Computed values

bond-order (force field) run on Cd4SeTe3 in Cm finished: unit cell volume (16 atoms) = 517.1 Å³
DFT-r2SCAN run on C14 Laves phase ScTc2 in P63/mmc finished: unit cell volume (Z = 4) = 201.2 Å³
EAM (force field) run on cubic TiTaFeCo in F-43m finished: unit cell volume = 222.4 Å³, number of atoms in the cell = 16, volume per atom = 13.90 Å³
SevenNet-0+D3(BJ) (machine-learned potential) run on Sr2CdTeO6 in C2/m finished: unit cell volume (Z = 2) = 279.3 Å³
PET-MAD-S 1.6 (machine-learned potential) run on ZrCuSiAs-type LaZnAsO finished: unit cell volume = 151.9 Å³, number of formula units Z = 2
DFT-PBEsol run on orthorhombic VRh in Cmcm finished: unit cell volume (Z = 8) = 211.7 Å³
PET-OMAD-S (machine-learned potential) run on tetragonal Ta4Nb4Mo in I4/mmm finished: unit cell volume = 311.6 Å³, number of atoms in the cell = 18, volume per atom = 17.31 Å³
PET-OMat-S (machine-learned potential) run on Pt2B in P63/mmc finished: unit cell volume (Z = 2) = 78.13 Å³
rVV10 run on triclinic Hf2TiSe4S2 in P-1 finished: unit cell volume = 214.4 Å³, number of atoms in the cell = 9
DFT-HSE06 run on rhombohedral Ni3IrO6 in R3 finished: unit cell volume (hexagonal axes, 30 atoms) = 300.9 Å³
r²SCAN+U run on monoclinic CuCoRhF6 in Pc finished: unit cell volume (36 atoms) = 433.4 Å³
SevenNet-0 (machine-learned potential) run on tetragonal LaBiAl2O6 in I-42m finished: unit cell volume (Z = 2) = 221.0 Å³
HSEsol run on tetragonal TiNbMoSi5 in P4/mmm finished: unit cell volume (8 atoms) = 112.7 Å³
PBE+D3(BJ) run on rhombohedral BiSbSe3 in R3m finished: unit cell volume (hexagonal axes) = 408.2 Å³, number of atoms in the cell = 15
r²SCAN+U run on tetragonal LiNiGaF6 in P42nm finished: unit cell volume (18 atoms) = 190.1 Å³
r²SCAN+rVV10 run on monoclinic PtI3Cl in Pc finished: unit cell volume = 318.9 Å³, number of atoms in the cell = 10, volume per atom = 31.89 Å³